Calculated properties

r²SCAN+rVV10 predicts that orthorhombic CrHfCN in Imma, #74 (remark: doubtful: it includes the strain energy of another functional's geometry) has an energy relative to the I4̄m2 ordering of -9.802 meV/atom.